Calculated properties

## HfSn2S4Se2 [C2/m, no. 12], ultrathin sheet, 1L
r2SCAN+rVV10 results
surface electron affinity: 5.52 eV